DFT results

Li2CN2 (space group I4/mmm)
functional: AFQMC on cohesion (against r2SCAN)
cohesive energy correction ΔE_coh from AFQMC: -0.01 eV per atom

RbF (space group Pm-3m)
functional: AFQMC on cohesion (against r2SCAN)
cohesive energy correction ΔE_coh from AFQMC: 0.06 eV per atom